[r2SCAN+U] triclinic La4NiCo3O12 in P-1: specific heat capacity at constant volume c_V (T = 298 K) = 0.409 J/(g K)
[DFT-r2SCAN] orthorhombic Nb2O5 in P212121: specific heat capacity at constant volume c_V (T = 298 K) = 0.487 J/(g K)
[r2SCAN+rVV10] CrSbS3 in Pnma: specific heat capacity at constant volume c_V (T = 298 K) = 0.415 J/(g K)
[r2SCAN+U+rVV10] monoclinic Ni(NO3)2·2H2O in P21/c: specific heat capacity at constant volume c_V (T = 298 K) = 0.944 J/(g K)
[DFT-r2SCAN] tetragonal MgInRhO4 in P4122: specific heat capacity at constant volume c_V (T = 298 K) = 0.426 J/(g K)
[DFT-r2SCAN] monoclinic CdSeO4·H2O in P21/c: specific heat capacity at constant volume c_V (T = 298 K) = 0.520 J/(g K)
[r2SCAN+rVV10] rhombohedral CsPrS2 in R-3m: specific heat capacity at constant volume c_V (T = 298 K) = 0.281 J/(g K)
[r2SCAN+rVV10] YbBr2 in Pbcn: specific heat capacity at constant volume c_V (T = 298 K) = 0.220 J/(g K)
[r2SCAN+rVV10] tetragonal Ca5Bi3F in I4/mcm: specific heat capacity at constant volume c_V (T = 298 K) = 0.253 J/(g K)
[r2SCAN+rVV10] monoclinic Cs6InAs3 in P21/m: specific heat capacity at constant volume c_V (T = 298 K) = 0.216 J/(g K)
[DFT-r2SCAN] monoclinic CaNbF7 in P21/m: specific heat capacity at constant volume c_V (T = 298 K) = 0.690 J/(g K)
[r2SCAN+rVV10] monoclinic CaLa2Se4 in P2/m: specific heat capacity at constant volume c_V (T = 298 K) = 0.266 J/(g K)
[DFT-r2SCAN] monoclinic Ba2SrF8 in C2/m: specific heat capacity at constant volume c_V (T = 298 K) = 0.492 J/(g K)
[DFT-r2SCAN] cubic AlN in F-43m: specific heat capacity at constant volume c_V (T = 298 K) = 0.724 J/(g K)
[DFT-r2SCAN] monoclinic BaGaH5 in P21: specific heat capacity at constant volume c_V (T = 298 K) = 0.446 J/(g K)
[r2SCAN+rVV10] orthorhombic BPSe4 in I222: specific heat capacity at constant volume c_V (T = 298 K) = 0.355 J/(g K)
[DFT-r2SCAN] LaPO4 in P6222: specific heat capacity at constant volume c_V (T = 298 K) = 0.436 J/(g K)
[r2SCAN+rVV10] trigonal GeS in P3m1: specific heat capacity at constant volume c_V (T = 298 K) = 0.437 J/(g K)
[DFT-r2SCAN] Mg2HgCdS4 in I-42m: specific heat capacity at constant volume c_V (T = 298 K) = 0.369 J/(g K)
[r2SCAN+rVV10] tetragonal NaMgSb in P4/nmm: specific heat capacity at constant volume c_V (T = 298 K) = 0.421 J/(g K)
[DFT-r2SCAN] LiH in Fm-3m: specific heat capacity at constant volume c_V (T = 298 K) = 3.35 J/(g K)
[r2SCAN+rVV10] cubic ordered CdTe0.875Se0.125 in F-43m: specific heat capacity at constant volume c_V (T = 298 K) = 0.208 J/(g K)
[r2SCAN+rVV10] monoclinic LaGaSe2 in Cm: specific heat capacity at constant volume c_V (T = 298 K) = 0.262 J/(g K)
[r2SCAN+rVV10] tetragonal InAsS4 in I-4: specific heat capacity at constant volume c_V (T = 298 K) = 0.420 J/(g K)